First-principles data

Task: estimate the r²SCAN+rVV10 result for I4̄2d CuPN₂(110) with a Pm3̄m ruthenium aluminide (110) overlayer.
Answer: minimum distance across the interface d_min 1.90 Å and dipole potential step across the interface -0.44 eV

Q: What does r2SCAN give for Sc₃NiAl₃Sn₂ [P6̄2m, No. 189]?
A: The ωp is 3.27 eV, the vF,rms is 3.56 ×10⁵ m/s, the product of resistivity and mean free path is 19.4 ×10⁻¹⁶ Ω m², the smallest intraband plasma frequency is 2.69 eV, the Drude plasma energy (maximum over directions) is 3.53 eV and the resistivity scaling figure of merit ρλ for the best axis is 16.8 ×10⁻¹⁶ Ω m².

Task: estimate the r²SCAN+rVV10 result for Sr₁₅LaBi₁₂Br₄ [P2, No. 3] (remark: the magnetic order is undecided).
Answer: total magnetic moment per atom 0.03 μB/atom

Q: What does r²SCAN+rVV10 give for HfIn [P4/mmm, No. 123]?
A: The elastic shear modulus is 63 GPa and the Young's modulus of elasticity is 158 GPa.

Task: estimate the r²SCAN+U result for Sr2CrOsO6 [R-3].
Answer: average electron effective mass 2.20 m_e

Q: What does HSE06 give for TiP2S6 [Fdd2]?
A: The calculated band-gap energy is 2.38 eV.

Task: estimate the r2SCAN result for strontium hexafluoroplumbate [P312, No. 149] (on the lattice of SrSnF6).
Answer: static k value 8.2

Task: estimate the r2SCAN result for Ta₂MoSi₆ [C222, No. 21].
Answer: Si–Si nearest-neighbor distance 2.53 Å, distance between the nearest molybdenum and silicon atoms 2.56 Å and distance between the nearest tantalum and silicon atoms 2.59 Å